In2GeSe2 (P-3m1) by r2SCAN+rVV10 => unit cell volume (Z = 6) 842.4 Å³
Pd4Ag4Au5 (I4/m) by DFT-r2SCAN => unit cell volume 430.8 Å³, number of formula units Z 2
SnOS (P2_13) by WC => unit cell volume 188.4 Å³, number of atoms in the cell 12
HfZrO4 (I-4m2) by RPBE => unit cell volume (12 atoms) 175.6 Å³, volume per atom 14.64 Å³
Ti3Cu (Pm-3n) by PET-OMat-S (machine-learned potential) => unit cell volume 124.4 Å³, number of atoms in the cell 8
Th2As2S (Pnma) by r2SCAN+rVV10 => unit cell volume 514.2 Å³, number of atoms in the cell 20
NbMoO5 (P4/nmm) by DFT-r2SCAN => unit cell volume 196.1 Å³, number of atoms in the cell 14
PbNb2O6 (Pbcn) by DFT-r2SCAN => unit cell volume 493.6 Å³, number of atoms in the cell 36
BeGaSiP3 (R3m) by r2SCAN+rVV10 => unit cell volume (hexagonal axes) 322.4 Å³, number of formula units Z 3, volume per atom 17.91 Å³
La8AgCu2 (C2/m) by DFT-r2SCAN => unit cell volume 675.2 Å³, number of atoms in the cell 22
Ge2STe (Pm) by MACE-MPA-0 (machine-learned potential) => unit cell volume 100.8 Å³, number of atoms in the cell 4
Ta2Nb4As3P3 (Cm) by DFT-PBEsol => unit cell volume 391.6 Å³, number of atoms in the cell 24
Pb2HfTiO6 (Imm2) by SevenNet-0 (machine-learned potential) => unit cell volume 273.9 Å³, number of formula units Z 2
Sr2ZnNAs (P2_1/m) by DFT-r2SCAN => unit cell volume 226.2 Å³, number of atoms in the cell 10, volume per atom 22.62 Å³
RuBrCl7 (C2) by r2SCAN+rVV10 => unit cell volume 933.8 Å³, number of atoms in the cell 36
MgGeIn2Sb2O8 (Cm) by SevenNet-0 (machine-learned potential) (remark: doubtful: it relaxed to a cell whose proportions differ from the given one's by over 8%) => unit cell volume (28 atoms) 459.2 Å³
CaVGeO5 (C2/c) by PBE+U => unit cell volume 395.2 Å³, number of formula units Z 4, volume per atom 12.35 Å³
Li3Mn3Sn2 (Cmmm) by DFT-r2SCAN => unit cell volume (32 atoms) 546.2 Å³
Hf3TaC4 (I4/mmm) by BEEF-vdW => unit cell volume 194.5 Å³, number of formula units Z 2
CoRhPt2Cu2 (Pmm2) by DFT-PBEsol => unit cell volume (Z = 1) 77.87 Å³, volume per atom 12.98 Å³
Hf3ZrS8 (C2/m) by DFT-PBE => unit cell volume 527.0 Å³, number of atoms in the cell 24, volume per atom 21.96 Å³
TiPd7Cu4 (P-3m1) by EAM (force field) => unit cell volume 173.8 Å³, number of atoms in the cell 12
Ag2ZnSb (P21/c) by r2SCAN+rVV10 => unit cell volume (80 atoms) 1655 Å³
PbRh2O4 (P21/m) by DFT-r2SCAN => unit cell volume (14 atoms) 191.2 Å³